crystal  space group  method  result
Pt₄GeSi  P4/mmm, tetragonal  DFT-r2SCAN  unit cell volume 96.35 Å³; number of formula units Z 1
MgTi2Pt9  P4/mmm  HISS  unit cell volume (12 atoms) 177.4 Å³
BaRh₂P₂  I4/mmm, tetragonal  MACE-MPA-0 (machine-learned potential)  unit cell volume 205.7 Å³; number of atoms in the cell 10
CaBr₂·6H₂O  P321, trigonal  r2SCAN+rVV10  unit cell volume 219.2 Å³; number of formula units Z 1
Zn₂CdTe₃  Cmc2₁, orthorhombic  DFT-PBEsol  unit cell volume (24 atoms) 718.1 Å³
Ba₄ZrTi₃O₁₂  R-3m, rhombohedral  DFT-r2SCAN  unit cell volume (hexagonal axes, 60 atoms) 847.2 Å³
La2O3  Pbcn  DFT-PBEsol  unit cell volume 336.0 Å³; number of formula units Z 4; volume per atom 16.80 Å³
AgFeSbO4  P4322  PBE+U  unit cell volume (Z = 4) 373.0 Å³; volume per atom 13.32 Å³
LuZrPtAu₃  Cm, monoclinic  DFT-PBE  unit cell volume (12 atoms) 231.5 Å³
CaInP  P4/nmm, tetragonal  r2SCAN+rVV10  unit cell volume (Z = 2) 152.3 Å³
VNiGa  I4mm, tetragonal  DFT-r2SCAN  unit cell volume (6 atoms) 74.37 Å³
Au₄In₂Sn₃BiSb₂  I-42m, tetragonal  r2SCAN+SOC  unit cell volume 615.8 Å³; number of formula units Z 2; volume per atom 25.66 Å³